Simulation summary

r²SCAN gives an ultrathin sheet of InBr3 a m_e* of 0.70 m0.

r²SCAN+U gives monoclinic PbMnPuO5 in C2/c a m_e* of 6.30 m0.

OFR2 predicts that monoclinic LiH3NBr in P21 has a m_e* of 0.44 m0.

r²SCAN gives monoclinic Na2ThPuN4 in P2/m a m_e* of 1.50 m0.

r²SCAN predicts that rock-salt CaS has a m_e* of 0.43 m0.

TASK gives triclinic AlPS2Se2 in P1 a m_e* of 0.68 m0.

r²SCAN+rVV10 gives monoclinic KLiCdS2 in C2/m a m_e* of 0.31 m0.

r²SCAN+rVV10 predicts that triclinic C6H8Cu2I2N2 in P-1 has a m_e* of 16.00 m0.

r²SCAN+U gives MgCoO3 in P-1 a m_e* of 8.20 m0.

r²SCAN gives Na2Ti4O9 in C2/m a m_e* of 2.80 m0.

r²SCAN+rVV10 predicts that monoclinic SrSn2GeBr8 in P2/m has a m_e* of 0.81 m0.

GGA-PBEsol gives Mg2LaZnP3 in P63/mmc a m_e* of 0.44 m0.

r²SCAN, over all directions gives tetragonal Pb3O2(OH)2·H2O in P42/nmc a m_e* of 0.60 m0.

r²SCAN gives hexagonal La3FeAlS7 in P63 a m_e* of 7.10 m0.

r²SCAN gives monoclinic SrAlNbO5 in C2/c a m_e* of 1.70 m0.

r²SCAN predicts that buetschliite (K2Ca(CO3)2) has a m_e* of 0.87 m0.

r²SCAN+rVV10 gives monoclinic Cs6AuBr2Cl3 in C2/m a m_e* of 0.89 m0.

r²SCAN predicts that olivine-type NaEuGeO4 has a m_e* of 20.00 m0.

r²SCAN+U gives NaV4O8 in Cm a m_e* of 7.30 m0.

HSE06 predicts that Cs3AuC4N4 in R3c has a m_e* of 1.24 m0.

HSE06 predicts that tetragonal Cs2FeGeTe4 in I-42m has a m_e* of 0.62 m0.

r²SCAN gives monoclinic CsLuP2O7 in P21/c a m_e* of 0.50 m0.

r²SCAN gives monoclinic SrCaN2 in C2/m a m_e* of 2.40 m0.

r²SCAN+D4 predicts that monoclinic InAl2Te3 in C2/m has a m_e* of 0.43 m0.

r²SCAN+rVV10 gives monoclinic Cs3CeAc2Te6 in C2/m a m_e* of 32.00 m0.

r²SCAN predicts that tetragonal CaMoO4 in I41/a (under 16 GPa) has a m_e* of 3.48 m0.

r²SCAN+rVV10 gives monoclinic Tl2SrPaBr8 in P2/m a m_e* of 9.90 m0.

HSE06+D3 predicts that As2S2Se in R3m (-0.5% biaxial strain in the (0001) plane) has a m_e* of 0.20 m0.

r²SCAN predicts that cubic BiRhTe in P213 has a m_e* of 1.20 m0.

r²SCAN+rVV10 predicts that C12H11CuIN3O in P-1 has a m_e* of 6.40 m0.

r²SCAN predicts that Fr2NaRuF6 in Fm-3m has a m_e* of 20.00 m0.

HSE06 gives Rb2TeCl4Br2 in I4/mmm (+1.6% uniaxial strain along [110], other dimensions held) a m_e* of 0.57 m0.